Calculated properties

With DFT (r2SCAN), we obtain for AgIn (C2/m) an Ag 4d partial density of states at the Fermi level per eV per Ag atom of 0.048, an In 5s partial density of states at the Fermi level per eV per In atom of 0.11 and an In 5p partial density of states at the Fermi level per eV per In atom of 0.33.
With DFT (r2SCAN), we obtain for V$_4$Ru$_4$Pt$_5$ (I4/m) a V 3d partial density of states at the Fermi level per eV per V atom of 0.94, a Ru 4d partial density of states at the Fermi level per eV per Ru atom of 0.85 and a Pt 5d partial density of states at the Fermi level per eV per Pt atom of 0.35.
Calculations on Ti$_2$Co$_2$Sn (Cmmm) with DFT (r2SCAN) yield a Ti 3d partial density of states at the Fermi level per eV per Ti atom of 0.69, a Co 3d partial density of states at the Fermi level per eV per Co atom of 0.41, a Sn 5s partial density of states at the Fermi level per eV per Sn atom of 0.054 and a Sn 5p partial density of states at the Fermi level per eV per Sn atom of 0.32.
With DFT (r2SCAN), we obtain for TiV6Al (Amm2) a Ti 3d partial density of states at the Fermi level per eV per Ti atom of 0.95, a V 3d partial density of states at the Fermi level per eV per V atom of 0.74 and an Al 3p partial density of states at the Fermi level per eV per Al atom of 0.068.
Calculations on LaGe$_3$ (P6$_3$/mmc) with DFT (r2SCAN) yield a La 5d partial density of states at the Fermi level per eV per La atom of 0.44, a La 4f partial density of states at the Fermi level per eV per La atom of 0.16, a Ge 4s partial density of states at the Fermi level per eV per Ge atom of 0.047 and a Ge 4p partial density of states at the Fermi level per eV per Ge atom of 0.27.
Calculations on TiCo2Sn2 (Pmmn) with DFT (r2SCAN) yield a Ti 3d partial density of states at the Fermi level per eV per Ti atom of 0.41, a Co 3d partial density of states at the Fermi level per eV per Co atom of 0.30, a Sn 5s partial density of states at the Fermi level per eV per Sn atom of 0.015 and a Sn 5p partial density of states at the Fermi level per eV per Sn atom of 0.15.
With DFT (r2SCAN), we obtain for Zr$_3$NbBi (C2/m) a Zr 4d partial density of states at the Fermi level per eV per Zr atom of 0.70, a Nb 4d partial density of states at the Fermi level per eV per Nb atom of 0.99, a Bi 6s partial density of states at the Fermi level per eV per Bi atom of 0.014 and a Bi 6p partial density of states at the Fermi level per eV per Bi atom of 0.13.
With DFT (r2SCAN), we obtain for Hf2RhGe2 (C2/m) a Hf 5d partial density of states at the Fermi level per eV per Hf atom of 0.51, a Rh 4d partial density of states at the Fermi level per eV per Rh atom of 0.39, a Ge 4s partial density of states at the Fermi level per eV per Ge atom of 0.008 and a Ge 4p partial density of states at the Fermi level per eV per Ge atom of 0.13.
With DFT (r2SCAN), we obtain for Nb$_4$AuC$_2$O (P$\bar{6}$m2) a Nb 4d partial density of states at the Fermi level per eV per Nb atom of 0.59, an Au 5d partial density of states at the Fermi level per eV per Au atom of 0.15, a C 2p partial density of states at the Fermi level per eV per C atom of 0.070 and an O 2p partial density of states at the Fermi level per eV per O atom of 0.098.
With DFT (r2SCAN), we obtain for Ba$_2$AgAu$_4$Ga$_3$ (P$\bar{4}$m2) a Ba 5d partial density of states at the Fermi level per eV per Ba atom of 0.57, an Ag 4d partial density of states at the Fermi level per eV per Ag atom of 0.043, an Au 5d partial density of states at the Fermi level per eV per Au atom of 0.091, a Ga 4s partial density of states at the Fermi level per eV per Ga atom of 0.054 and a Ga 4p partial density of states at the Fermi level per eV per Ga atom of 0.80.
Calculations on PtCu$_{14}$Au (Amm2) with DFT (r2SCAN) yield a Pt 5d partial density of states at the Fermi level per eV per Pt atom of 0.27, a Cu 3d partial density of states at the Fermi level per eV per Cu atom of 0.10 and an Au 5d partial density of states at the Fermi level per eV per Au atom of 0.097.
With DFT (r2SCAN), we obtain for Na$_4$AuPu$_3$S$_8$ (C2/m) an Au 5d partial density of states at the Fermi level per eV per Au atom of 0.59, a Pu 6d partial density of states at the Fermi level per eV per Pu atom of 0.070, a Pu 5f partial density of states at the Fermi level per eV per Pu atom of 1.03 and a S 3p partial density of states at the Fermi level per eV per S atom of 0.20.
With DFT (r2SCAN), we obtain for HoTiSi (P4/nmm) a Ho 5d partial density of states at the Fermi level per eV per Ho atom of 0.54, a Ti 3d partial density of states at the Fermi level per eV per Ti atom of 0.49 and a Si 3p partial density of states at the Fermi level per eV per Si atom of 0.10.
With DFT (r2SCAN), we obtain for Au6InGe2 (C2/m) an Au 5d partial density of states at the Fermi level per eV per Au atom of 0.082, an In 5s partial density of states at the Fermi level per eV per In atom of 0.087, an In 5p partial density of states at the Fermi level per eV per In atom of 0.47, a Ge 4s partial density of states at the Fermi level per eV per Ge atom of 0.075 and a Ge 4p partial density of states at the Fermi level per eV per Ge atom of 0.39.
With DFT (r2SCAN), we obtain for Y2Cu2Zn15 (R-3m) an Y 4d partial density of states at the Fermi level per eV per Y atom of 1.10, a Cu 3d partial density of states at the Fermi level per eV per Cu atom of 0.081 and a Zn 3d partial density of states at the Fermi level per eV per Zn atom of 0.009.
With DFT (r2SCAN), we obtain for HfTi2Ni3PdAs4 (Pm) a Hf 5d partial density of states at the Fermi level per eV per Hf atom of 0.15, a Ti 3d partial density of states at the Fermi level per eV per Ti atom of 0.34, a Ni 3d partial density of states at the Fermi level per eV per Ni atom of 0.14, a Pd 4d partial density of states at the Fermi level per eV per Pd atom of 0.073, an As 4s partial density of states at the Fermi level per eV per As atom of 0.003 and an As 4p partial density of states at the Fermi level per eV per As atom of 0.055.
With DFT (r2SCAN), we obtain for Am$_3$Si$_4$ (Immm) an Am 6d partial density of states at the Fermi level per eV per Am atom of 0.50, an Am 5f partial density of states at the Fermi level per eV per Am atom of 0.64 and a Si 3p partial density of states at the Fermi level per eV per Si atom of 0.15.
With DFT (r2SCAN), we obtain for Ba$_4$Bi$_3$MnO$_{12}$ (Im$\bar{3}$m) a Ba 5d partial density of states at the Fermi level per eV per Ba atom of 0.001, a Bi 6s partial density of states at the Fermi level per eV per Bi atom of 0.074, a Bi 6p partial density of states at the Fermi level per eV per Bi atom of 0.018, a Mn 3d partial density of states at the Fermi level per eV per Mn atom of 0.061 and an O 2p partial density of states at the Fermi level per eV per O atom of 0.044.
With DFT (r2SCAN), we obtain for CrCo5 (C2/m) a Cr 3d partial density of states at the Fermi level per eV per Cr atom of 0.93 and a Co 3d partial density of states at the Fermi level per eV per Co atom of 0.88.
Calculations on CrRuIr$_6$ (P4/mmm) with DFT (r2SCAN) yield a Cr 3d partial density of states at the Fermi level per eV per Cr atom of 0.73, a Ru 4d partial density of states at the Fermi level per eV per Ru atom of 1.10 and an Ir 5d partial density of states at the Fermi level per eV per Ir atom of 0.59.
Calculations on Zr$_7$Zn (P4/mmm) with DFT (r2SCAN) yield a Zr 4d partial density of states at the Fermi level per eV per Zr atom of 1.08 and a Zn 3d partial density of states at the Fermi level per eV per Zn atom of 0.014.
Calculations on Sc$_3$HfFe$_8$ (R3m) with DFT (r2SCAN) yield a Sc 3d partial density of states at the Fermi level per eV per Sc atom of 0.19, a Hf 5d partial density of states at the Fermi level per eV per Hf atom of 0.27 and a Fe 3d partial density of states at the Fermi level per eV per Fe atom of 0.19.
Calculations on C14 HoMg$_2$ with DFT (r2SCAN) yield a Ho 5d partial density of states at the Fermi level per eV per Ho atom of 1.68.
Calculations on Y$_4$CuTe$_3$ (Cmmm) with r2SCAN+rVV10 yield an Y 4d partial density of states at the Fermi level per eV per Y atom of 1.09, a Cu 3d partial density of states at the Fermi level per eV per Cu atom of 0.090, a Te 5s partial density of states at the Fermi level per eV per Te atom of 0.005 and a Te 5p partial density of states at the Fermi level per eV per Te atom of 0.11.